Crystal & Space group & Method & Number of electrons in occupied 4d states per Rh atom & Rhodium 4d band centre (filled states only, Fermi level at zero) [eV] & Number of electrons in occupied 3p states per P atom & Phosphorus 3p band centre (filled states only, Fermi level at zero) [eV] \\
\hline
CaRh$_{4}$P$_{3}$ & P4/mmm, no. 123 & r2SCAN meta-GGA & 8.3 & -3.52 & 3.5 & -5.63 \\